Simulation summary

| compound | space group | method | result |
|---|---|---|---|
| Y3CF3 | R-3 | r²SCAN | distance to the convex hull 90 meV per atom; atomisation energy per atom 5.93 eV atom⁻¹; density of states at the Fermi energy 0.46 per eV per atom; bare electronic specific heat coefficient γ 7.56 mJ/(mol K²); crystal density 4.99 g/cm3 |
| PaCo3P | I4mm | r²SCAN | distance to the convex hull 101 meV per atom; atomisation energy per atom 5.34 eV atom⁻¹; density of states at the Fermi energy 0.53 per eV per atom; bare electronic specific heat coefficient γ 6.25 mJ/(mol K²); crystal density 10.79 g/cm3; formation energy with SOC -0.573 eV atom⁻¹ |
| Zr6RuIr | I4/mmm | r²SCAN | distance to the convex hull 73 meV per atom; atomisation energy per atom 6.34 eV atom⁻¹; density of states at the Fermi energy 0.79 per eV per atom; bare electronic specific heat coefficient γ 14.88 mJ/(mol K²); crystal density 8.64 g/cm3; formation energy with SOC -0.392 eV atom⁻¹ |
| SrCaTe2 | P4/mmm | r²SCAN+rVV10 | phonon entropy at 50 K 26.8 J/(mol K); phonon entropy at 100 K 72.8 J/(mol K); phonon entropy at 200 K 134.0 J/(mol K); phonon entropy at 298 K 172.4 J/(mol K); phonon entropy at 600 K 241.2 J/(mol K); phonon entropy at 1000 K 292.0 J/(mol K) |